Simulation summary

crystal  space group  method  NLO coefficient d<sub>powder</sub> [pm/V]  max. d<sub>SHG</sub> (all polarizations parallel) [pm/V]  Miller δ [pm/V]
B4 MgSe  -  DFT (r2SCAN)  1.44  1.55  0.042
Ba2Ti6O11N2  Cm  DFT (r2SCAN)  4.11  6.60  0.038
ZnAl<sub>10</sub>O<sub>16</sub>  R3m, no. 160  DFT (r2SCAN)  0.08  0.19  0.009